First-principles data

compound  space group  case  functional  remark  result
Mn3Sb  P63/mmc, #194  -  DFT-r2SCAN  -  K0 65 GPa
SrZnAl2  Cmcm, #63  -  DFT-r2SCAN  -  minimum zinc–aluminum bond distance d_min 2.58 angstrom; minimum strontium–zinc bond distance d_min 3.34 angstrom
Ba3CrO6  Cmc21  -  HSE06 + spin-orbit coupling  The electrons are so heavy that they may hop rather than move in bands, which the calculation assumes  σ/τ (undoped, 900 K) 0.00014 ×10¹⁸ per Ω m s
Sr2MnSnO6  I4/m  +1.2% biaxial strain in the (001) plane  DFT-HSE06  -  lowest ω_opt(Γ) (< 0 if imaginary) -69.89 cm-1
Ba4Ir2O9  P321, #150  double counting: fixed, bands: pbesol, kelvin: 600  PBEsol+DMFT at 600 K with a fixed double counting  -  relative DMFT spectral weight of the magnetic ions at the poorer gap edge (taken as 0 for no gap or a gap set by a wide band) 0.00 %
GdCuOTe  P4/nmm, #129  -  DFT-r2SCAN  -  number of 5d electrons per gadolinium atom in filled states 1.4; occupied Gd 5d band center relative to the valence band maximum -4.69 eV; number of 4f electrons per gadolinium atom in filled states 7.1; occupied Gd 4f band center relative to the valence band maximum -5.28 eV; number of 3d electrons per copper atom in filled states 9.8; occupied Cu 3d band center relative to the valence band maximum -2.53 eV
RhGaGe  Ima2  -  DFT-r2SCAN  -  absorptive part of the interband relative permittivity at 0.5 eV 62; absorptive part of the interband relative permittivity at 0.75 eV 38; absorptive part of the interband relative permittivity at 1 eV 34; absorptive part of the interband relative permittivity at 1.25 eV 32; absorptive part of the interband relative permittivity at 1.5 eV 24; absorptive part of the interband relative permittivity at 2 eV 14
Pd3In2Sb  -  thin (110)-oriented layer, thickness ≈ 12 Å, indices referred to the ordered cell, Ga substituted for the outermost In  DFT-PBEsol  -  N(E) within ~0.2 eV of EF 0.469 states/eV per atom
InP (indium phosphide)  -  Si_{In}-P_{In}  DFT-HSE06  -  E(2+/3+) - E_VBM 0.31 eV; E_CBM - E(2+/3+) 1.04 eV; E(+/2+) - E_VBM 0.49 eV; E_CBM - E(+/2+) 0.86 eV
cubic yttrium oxide  Ia-3, #206  N_{O}-Ca_{Y}  DFT-r2SCAN  -  binding energy of the complex ((Ca_{Y}–N_{O})^{•••} formed from Ca_{Y}′ + N_{O}^{••••}, energy cost of separating the pair) 1.71 eV; binding energy of the complex ((Ca_{Y}–N_{O})^{••} formed from Ca_{Y}′ + N_{O}^{•••}, energy cost of separating the pair) 1.65 eV; binding energy of the complex ((Ca_{Y}–N_{O})^{•} formed from Ca_{Y}′ + N_{O}^{••}, energy cost of separating the pair) 0.82 eV; binding energy of the complex ((Ca_{Y}–N_{O})′ formed from Ca_{Y}′ + N_{O}^{×}, energy cost of separating the pair) 0.01 eV; binding energy of the complex ((Ca_{Y}–N_{O})′′ formed from Ca_{Y}′ + N_{O}′, energy cost of separating the pair) -0.57 eV
Hf8N  P2/m  (11-2) surface  DFT-r2SCAN  -  work function 3.9 eV
Ag5AuSn2  Pbam, #55  -  DFT-r2SCAN  -  σ_abs/V for a small spherical nanoparticle in water at λ = 400–700 nm 18 μm²/μm³; σ_abs/V for a small spherical nanoparticle in water at λ = 700–1350 nm 2.3 μm²/μm³
SrZnNi2F8  Cmmm, #65  -  r²SCAN+U  -  electron density-of-states effective mass 19 m₀; effective DOS Nc (T = 300 K) 2.1e+21 cm^-3; energy distance to the next-lowest conduction band with the same spin orientation 0.01 eV; effective mass of a hole (m*h) 10 m₀; hole DOS mass mdh 16 m₀; Nv at 300 K 1.7e+21 cm^-3
Si(001)–PtGe2 interface  -  -  r²SCAN with HSE06 band edges  -  barrier height ΦBn 0.720 eV; barrier height ΦBp 0.399 eV
spinel ZnCo2S4  -  -  DFT-r2SCAN  -  high-frequency relative permittivity 12.0; ε_ionic 0.82; n 3.47; birefringence Δn 0.000; below-gap reflectance 0.305; electronic polarizability 20.6 Å³ per formula unit
PbHfCl6  P-31c, #163  -  r²SCAN+rVV10  -  E_above_hull 15 meV atom⁻¹; cohesive energy (E_coh) 4.10 eV per atom; theoretical density 4.14 g cm⁻³; ΔEf with SOC -1.848 eV per atom